DFT results

According to r2SCAN, Mn2Fe3Si (P63/mmc) (remark: the magnetic order is undecided) has a net moment per formula unit of 0.00 μB.

According to r2SCAN, YPtZn2 (Cmcm, no. 63) has a net moment per formula unit of 0.00 μB.